According to DFT (r2SCAN), HgPbSe₂ (No. 123) has a volume of the conventional unit cell (Z = 2) of 216.1 Å³.

According to BEEF-vdW, Ir₃Zr₂Mg (No. 123) has a volume of the conventional unit cell of 104.4 Å³ and a number of atoms in the cell of 6.

According to r2SCAN+D3(BJ), PdZr₂S₆ (No. 2) has a volume of the conventional unit cell (9 atoms) of 184.7 Å³.

According to GFN1-xTB (tight binding), C3GeSi10 (R3m) has a volume of the conventional unit cell (hexagonal axes, Z = 3) of 728.4 Å³ and a volume per atom of 17.34 Å³.

According to r2SCAN+D3(BJ)-ATM, ThCa₂S₄ (No. 65) has a volume of the conventional unit cell (14 atoms) of 378.2 Å³ and a volume per atom of 27.01 Å³.

At the r2SCAN+U level, Ni2Mn3O8 (R-3m) shows a volume of the conventional unit cell (hexagonal axes, 39 atoms) of 418.5 Å³.

At the DFT-PBEsol level, BiAg₄Au₅ (No. 156) shows a volume of the conventional unit cell of 203.5 Å³ and a number of atoms in the cell of 10.

At the BLYP level, CuLi₂As (No. 216) shows a volume of the conventional unit cell (16 atoms) of 227.1 Å³.